tetragonal Zr₃GeO₈ [I4̄2m], start: r²SCAN by G0W0 from r²SCAN → smallest vertical quasi-particle gap at the G₀W₀ level with an r²SCAN reference 6.36 eV, Eg,dir − Eg (G0W0 on r2SCAN) 0.21 eV
orthorhombic BaHfSe₃ [Pnma], start: r²SCAN by G0W0 from r²SCAN → smallest vertical quasi-particle gap at the G₀W₀ level with an r²SCAN reference 1.44 eV, Eg,dir − Eg (G0W0 on r2SCAN) 0.00 eV